r2SCAN+rVV10 run on monoclinic BaGe2Cl6(001) surface (C2/m, monoclinic) finished: surface semilocal electron affinity = 3.46 eV, surface semilocal ionisation energy = 6.36 eV